Calculated properties

Within r2SCAN, Y3Ni2RhIn3 (space group P-62m) is found to have a modulus of elasticity in shear of 26.0 GPa, a modulus of elasticity of 71.6 GPa, a Poisson's ratio (μ) of 0.38, a D_calc of 7.47 g/cm³, a K of 94.6 GPa and a Ranganathan–Ostoja-Starzewski anisotropy index of 1.6.
Within vdW-DF3-opt2, L12 FePd3 is found to have a cell volume per atom of 14.3 Å³ per atom.
Within r2SCAN, SrYPd4In2 (space group P-6m2) is found to have a zz component of the In electric-field-gradient tensor in its principal axis system of 18.5 ×10²¹ V/m², a η_Q(In) of 0.00, a magnitude of C_Q(In) of 345 MHz and an In NQR frequency ν_NQR (highest line) of 57.5 MHz.
Within r2SCAN, horváthite-(Y) (NaY(CO3)F2) is found to have a Frohlich coupling strength for holes of 16.1 and a ⟨ħω_LO⟩ of 55 meV.